According to HSE06, Sc$_{2}$Se$_{4}$Sr (Cmcm) has a theoretical band gap of 1.35 eV.
At the HSE06 level, MgNa$_{2}$S$_{4}$Te (Imma) shows a theoretical band gap of 1.09 eV.
According to r²SCAN, AgAu$_{5}$Ga (P4/mmm) has a theoretical band gap of 0.00 eV.
According to HSE06+D3(BJ), Hf3STe3Se2 (P1) has a theoretical band gap of 0.51 eV.
According to G₀W₀@r²SCAN, orthorhombic LaGaO3 (Pnma) (on the r2SCAN structure) has a theoretical band gap of 5.84 eV. When it is measured, the band gap is 4.4 eV (orthorhombic perovskite).
According to DD-RSH-CAM, B$_{2}$Cu$_{2}$S$_{3}$Se (C2) (under biaxial strain of +1% in the (001) plane) has a theoretical band gap of 2.97 eV.
According to HSE06, Mg$_{2}$S$_{3}$Zn (I$\bar{4}$m2) has a theoretical band gap of 3.99 eV.
According to B3LYP+SOC, Cd$_{2}$HgMgS$_{4}$ (I$\bar{4}$2m) (under biaxial strain of -1% in the (001) plane) has a theoretical band gap of 2.45 eV.
At the r²SCAN level, Hf$_{4}$MnRu$_{3}$ (Pmmm) shows a theoretical band gap of 0.00 eV.
According to HSE06, InAl2As3 (Cc) has a theoretical band gap of 2.04 eV.
According to HSE06, Fe3B7O13Cl (R3c) has a theoretical band gap of 4.13 eV.
According to PBEsol, Cs2MgSnS4 (I-42m) has a theoretical band gap of 2.35 eV.
At the HSE06 level, HfLi$_{3}$S$_{8}$Sc$_{3}$ (R$\bar{3}$m) shows a theoretical band gap of 2.32 eV.
At the rMS-RPBEl level, ordered Ba0.5Sr0.5SO3 (R-3) (lattice fixed to that of BaSrSe2O6) shows a theoretical band gap of 4.87 eV.
According to r²SCAN, Ba$_{7}$In$_{10}$ (R$\bar{3}$m) has a theoretical band gap of 0.00 eV.
At the HSE06 level, Te$_{4}$Zn$_{3}$ (C2/c) shows a theoretical band gap of 1.81 eV.
At the DD-RSH-CAM level, FHO (P2$_{1}$2$_{1}$2$_{1}$) (P = 4 GPa) shows a theoretical band gap of 11.50 eV.
According to HSE06, Nb$_{3}$O$_{6}$Ti (R$\bar{3}$) has a theoretical band gap of 1.36 eV.
According to HSE06, GaGePt$_{2}$Y(100) (P4/nmm) (slab thickness = 6.2 Å) has a theoretical band gap of 0.00 eV.
At the rVV10 level, TaZn2 (I4/mmm) shows a theoretical band gap of 0.00 eV.
At the HSE06 level, La(SO4)(OH) (P21/c) shows a theoretical band gap of 7.26 eV. When it is measured, the optical gap is 5.18 eV (powder, direct-gap extrapolation, UV-vis absorption).
At the r²SCAN+rVV10 level, orthorhombic tridymite (SiO2) (C2221) shows a theoretical band gap of 6.27 eV. Measurements on SiO2 (phase not stated) find a band gap of 9.0 eV (indirect).
According to HSE06, Zn3MoN4 (Pbca) has a theoretical band gap of 3.09 eV.
At the M11-L level, Ca$_{2}$Ge$_{2}$Ir$_{3}$P$_{2}$Pd (C2) shows a theoretical band gap of 0.00 eV.
At the r²SCAN level, Al$_{3}$Be$_{6}$Ca$_{2}$MgP$_{9}$ (P6$_{3}$) shows a theoretical band gap of 1.22 eV.
According to HSE06, Na2HgSe2 (I4/mmm) (-0.8% biaxial strain in the (001) plane) has a theoretical band gap of 1.94 eV.
According to HSE06, monoclinic monocalcium gallate has a theoretical band gap of 4.88 eV.
According to HSE06, As$_{4}$LaPaSr$_{2}$ (P2/m) has a theoretical band gap of 0.67 eV.
According to HSE06, BeGa2S4 (I-4) has a theoretical band gap of 3.90 eV.
At the HSE06 level, CoSnO3 (R3c) shows a theoretical band gap of 2.31 eV.
At the r²SCAN+rVV10 level, C$_{12}$H$_{14}$N$_{2}$ (P2$_{1}$) shows a theoretical band gap of 3.83 eV.
At the HSE12s level, CaEuMg4Cu4 (P-1) shows a theoretical band gap of 0.00 eV.